At the r2SCAN level, Zn$_2$AgFe (space group No. 166) shows an energy above hull of 88 meV/atom, a cohesive energy of 2.57 eV/atom, a states at Fermi level of 0.38 per eV per atom, an unenhanced Sommerfeld coefficient of 3.64 mJ/(mol K²) and a density of 8.54 g/cm³.
According to PBEsol, GaAl3Sb4 (space group P-4m2) has a lowest optical phonon at the zone centre (negative if imaginary) of 52.88 cm⁻¹, a mean linear thermal expansion coefficient at 300 K of 4.635 10⁻⁶/K, a mean Grüneisen parameter at 300 K of 0.564, a heat capacity at constant pressure at 300 K of 184.72 J/(mol K) and an entropy at 298.15 K of 277.12 J/(mol K).
According to r2SCAN, Ti6C3N2 (space group C2/m) has an energy above hull of 0.0 meV/atom, a cohesive energy of 6.88 eV/atom, a states at Fermi level of 0.36 per eV per atom, an unenhanced Sommerfeld coefficient of 9.2 mJ/(mol K²) and a density of 4.92 g/cm³.
According to r2SCAN, UBaO$_4$ (space group No. 57) has a vibrational entropy (50 K) of 16.2 J/(mol K), a vibrational entropy (100 K) of 49.8 J/(mol K), a vibrational entropy (200 K) of 110.4 J/(mol K), a vibrational entropy (298 K) of 156.6 J/(mol K), a vibrational entropy (600 K) of 250.8 J/(mol K) and a vibrational entropy (1000 K) of 324.6 J/(mol K). As measured, UBaO4 (Pbcm) has a standard entropy of 178.1 J/(mol K) (298 K).
According to PBEsol+DMFT, Pd$_3$TeSe$_5$ (space group No. 156) (on the lattice of Pt3TeSe5) has an electronic heat capacity coefficient γ of 9.873 mJ/(mol K²).
At the LDA level, BeMg$_3$Se$_4$ (space group No. 215) shows a mean electronic relative permittivity of 5.157, a mean linear thermal expansion coefficient at 300 K of 5.596 10⁻⁶/K, a mean Grüneisen parameter at 300 K of 0.604, a heat capacity at constant pressure at 300 K of 178.72 J/(mol K), an entropy at 298.15 K of 239.60 J/(mol K) and a long-wavelength refractive index (mean over directions) of 2.271.
According to PBEsol+DMFT, Heusler TiCo2Sn (space group Fm-3m) has an electronic heat capacity coefficient γ of 26.432 mJ/(mol K²).
According to a learned potential, harmonic, at constant volume, on a structure that the potential relaxed and DFT didn't, CrNbO4 (space group P-421m) has a harmonic heat capacity at 298 K by a learned potential of 108.6 J/(mol K).
At the r²SCAN, harmonic, at constant volume level, Al$_4$Ga$_2$O$_9$ (space group No. 165) shows a harmonic heat capacity at 298 K by r2SCAN of 249 J/(mol K).
At the r2SCAN level, Al$_3$Pt$_4$ScLa$_2$ (space group No. 115) shows an energy above hull of 50 meV/atom, a cohesive energy of 5.72 eV/atom, a states at Fermi level of 0.64 per eV per atom, an unenhanced Sommerfeld coefficient of 15.1 mJ/(mol K²), a density of 9.70 g/cm³ and a formation energy with spin-orbit coupling of -1.166 eV/atom.
At the PET-OMAD-S (machine-learned potential) level, SnCu$_2$MgTe$_4$ (space group No. 121) shows a lowest optical phonon at the zone centre (negative if imaginary) of 40.94 cm⁻¹, a mean linear thermal expansion coefficient at 300 K of 6.489 10⁻⁶/K, a mean Grüneisen parameter at 300 K of 0.664, a heat capacity at constant pressure at 300 K of 192.64 J/(mol K) and an entropy at 298.15 K of 339.68 J/(mol K).
According to PBEsol+DMFT, AlNbC (space group No. 129) has an electronic heat capacity coefficient γ of 3.321 mJ/(mol K²).
According to r2SCAN, La2ScIr4Si3 (space group P-4m2) has an energy above hull of 38 meV/atom, a cohesive energy of 6.53 eV/atom, a states at Fermi level of 0.47 per eV per atom, an unenhanced Sommerfeld coefficient of 11.1 mJ/(mol K²), a density of 10.61 g/cm³ and a formation energy with spin-orbit coupling of -1.081 eV/atom.
According to r²SCAN+rVV10, Sn5TeSe5 (space group C2/m) has an energy above hull of 82 meV/atom, a cohesive energy of 3.38 eV/atom, a states at Fermi level of 0.42 per eV per atom, an unenhanced Sommerfeld coefficient of 10.9 mJ/(mol K²), a density of 5.99 g/cm³ and a formation energy with spin-orbit coupling of -0.345 eV/atom.
At the r2SCAN level, InRhEr$_4$ (space group No. 216) shows an energy above hull of 0.0 meV/atom, a states at Fermi level of 0.42 per eV per atom, an unenhanced Sommerfeld coefficient of 5.94 mJ/(mol K²) and a density of 9.68 g/cm³.
At the PBEsol+DMFT level, CuNb$_3$N (space group No. 221) shows an electronic heat capacity coefficient γ of 12.620 mJ/(mol K²).
At the PBEsol+DMFT level, Sr3NiBi2O9 (space group P-3m1) shows an electronic heat capacity coefficient γ of 3.10 mJ/(mol K²).
At the r²SCAN+rVV10 level, melt-quenched amorphous Sb$_{16}$S$_{84}$ (remark: a learned potential made the glass) shows a vibrational entropy at 300 K of 4.13 k_B per atom and a zero-point energy of 38.9 meV/atom.
According to r2SCAN, Ga$_2$Nb$_3$ (space group No. 127) has a vibrational entropy (50 K) of 8.0 J/(mol K), a vibrational entropy (100 K) of 39.5 J/(mol K), a vibrational entropy (200 K) of 101.0 J/(mol K), a vibrational entropy (298 K) of 145.0 J/(mol K), a vibrational entropy (600 K) of 228.5 J/(mol K) and a vibrational entropy (1000 K) of 291.5 J/(mol K).
According to r²SCAN, harmonic, Ni3Be2Zn (space group P4/mmm) has a ratio of the lowest phonon gap's upper edge to its lower (1 if there is no gap) by r2SCAN of 1.77, a zero-point energy by r2SCAN of 55.0 meV per atom and a vibrational entropy at 298 K by r2SCAN of 130.2 J/(mol K).
At the PBEsol+DMFT level, the Au$_4$Ti (101) surface (space group No. 87) (6.7 Å film) shows an electronic heat capacity coefficient γ of 11.410 mJ/(mol K²).
According to r2SCAN, SnCdP$_2$ chalcopyrite has a lowest optical phonon at the zone centre (negative if imaginary) of 59.84 cm⁻¹, a mean linear thermal expansion coefficient at 300 K of 4.998 10⁻⁶/K, a mean Grüneisen parameter at 300 K of 0.663, a heat capacity at constant pressure at 300 K of 90.88 J/(mol K) and an entropy at 298.15 K of 131.16 J/(mol K). Experiment gives it a standard entropy of 150.7 J/(mol K).
At the r2SCAN level, YPd2GeSi (space group P4/nmm) shows an energy above hull of 44 meV/atom, a cohesive energy of 5.04 eV/atom, a states at Fermi level of 0.49 per eV per atom, an unenhanced Sommerfeld coefficient of 5.70 mJ/(mol K²) and a density of 7.54 g/cm³.
According to r2SCAN, Zn$_{22}$La$_3$ (space group No. 141) has an energy above hull of 0.0 meV/atom, a cohesive energy of 2.08 eV/atom, a states at Fermi level of 0.29 per eV per atom, an unenhanced Sommerfeld coefficient of 17.2 mJ/(mol K²) and a density of 7.39 g/cm³.
According to r2SCAN, Ir$_2$Sc$_7$Te$_2$ (space group No. 44) has an energy above hull of 6 meV/atom, a cohesive energy of 5.25 eV/atom, a states at Fermi level of 0.57 per eV per atom, an unenhanced Sommerfeld coefficient of 14.7 mJ/(mol K²), a density of 6.53 g/cm³ and a formation energy with spin-orbit coupling of -0.972 eV/atom.
According to PET-MAD, harmonic, on a structure that the potential relaxed and DFT didn't, Ba3YWAs5 (space group P-1) has a ratio of the lowest phonon gap's upper edge to its lower (1 if there is no gap) by a learned potential of 1.07, a zero-point energy by a learned potential of 23.3 meV per atom and a vibrational entropy at 298 K by a learned potential of 421 J/(mol K).
According to PBEsol+DMFT, In$_2$CoAu$_3$ (space group No. 156) has an electronic heat capacity coefficient γ of 34.680 mJ/(mol K²).
According to r2SCAN, Tb₂FeSi₂ (space group C2/m, #12) has an energy above hull of 28 meV/atom, a states at Fermi level of 0.45 per eV per atom, an unenhanced Sommerfeld coefficient of 5.30 mJ/(mol K²), a density of 7.30 g/cm³ and a net moment without 4f moments of 0.00 μB per formula unit.
At the r2SCAN level, the PdSn$_3$ crystal shows a volume change on forming from the elements of -5.93 %, a heat of formation of -116.0 kJ/mol, an energy above competing phases of 5.6 kJ/mol, a Young's modulus of 82.8 GPa, a bulk modulus of 73 GPa and a shear modulus of 32 GPa.
According to r2SCAN, the AuPb$_2$ crystal has a volume change on forming from the elements of -1.48 %, a heat of formation of -23.61 kJ/mol, an energy above competing phases of -5.4 kJ/mol, a Young's modulus of 33.1 GPa, a bulk modulus of 63 GPa and a shear modulus of 12 GPa.
According to r2SCAN, Ba4Au3Si20 (space group Pm-3n) has an isochoric heat capacity (50 K) of 159 J/(mol K), an isochoric heat capacity (100 K) of 319 J/(mol K), an isochoric heat capacity (200 K) of 513 J/(mol K), an isochoric heat capacity (298 K) of 589 J/(mol K), an isochoric heat capacity (600 K) of 651 J/(mol K) and an isochoric heat capacity (1000 K) of 664 J/(mol K).
According to r²SCAN+rVV10, TlGeS$_2$ (space group No. 62) has an isochoric heat capacity (50 K) of 42.0 J/(mol K), an isochoric heat capacity (100 K) of 64.8 J/(mol K), an isochoric heat capacity (200 K) of 85.2 J/(mol K), an isochoric heat capacity (298 K) of 92.4 J/(mol K), an isochoric heat capacity (600 K) of 97.6 J/(mol K) and an isochoric heat capacity (1000 K) of 99.2 J/(mol K).